DFT results

1. anatase titanium dioxide in I4₁/amd: r2SCAN shear modulus μ 62 GPa, modulus of elasticity in tension 168 GPa [experiment: TiO2 (rutile, P42/mnm): Young's modulus 283 GPa (ceramic); TiO2 (tetragonal): shear modulus 113 GPa (polycrystal, 293 K)]